Computed values

SrYIr4 [F-43m] was studied in r2SCAN, where its shear modulus equals 63.5 GPa, its tensile modulus equals 171 GPa, its Poisson coefficient equals 0.35, its volumetric mass density equals 14.2 g/cm³, its bulk modulus −V(∂P/∂V) equals 186 GPa and its universal elastic anisotropy index equals 0.15.
Within HSE06, CaWO4 (calcium tungstate) [I4_1/a] (+3% uniaxial strain along [001], other dimensions held) (remark: without LO-TO splitting) is found to have a highest Γ-point phonon frequency of 944 cm-1. When unstrained CaWO4 (scheelite, I41/a) is measured, the highest zone-centre phonon is 912 cm⁻¹ (single crystal, Raman, Ag mode).
Within r²SCAN+rVV10, matlockite-type barium hydride chloride is found to have an enthalpy of formation of -1.9 eV/atom.
Within r²SCAN+rVV10, SrCa2US6 [R3] is found to have an E(VB) − E(VB−1) of 0.01 eV.
Within r2SCAN, chalcopyrite cadmium silicon arsenide (remark: signs depend on the cell's orientation) is found to have an ionic Pockels coefficient r63 of 0.07 pm/V and an ionic Pockels coefficient r41 of 0.38 pm/V.
Electrons in TaS3 (tantalum trisulfide) [P2_1/m] was studied in HSE06 + SOC, where its absolute Seebeck coefficient S(T = 300 K) at doping level N = 1e+18 cm⁻³ equals -448 uV/K, its absolute Seebeck coefficient S(T = 300 K) at doping level N = 1e+19 cm⁻³ equals -253 uV/K, its absolute Seebeck coefficient S(T = 300 K) at doping level N = 1e+20 cm⁻³ equals -92 uV/K and its absolute Seebeck coefficient S(T = 300 K) at doping level N = 1e+21 cm⁻³ equals -12 uV/K.
NaTlBeF4 [P21/m] was studied in r²SCAN+rVV10, where its average Bader volume per Na atom equals 7.8 Å^3, its average Bader volume per Tl atom equals 27.7 Å^3, its average Bader volume per Be atom equals 1.3 Å^3 and its average Bader volume per F atom equals 14.7 Å^3.
Within PBEsol, ordered Sc0.5In0.5N [R3m] (-1.5% biaxial strain in the (0001) plane, other dimensions held) is found to have a frequency of the lowest Γ-point optical mode (negative values denote imaginary frequencies) of 99.05 cm-1.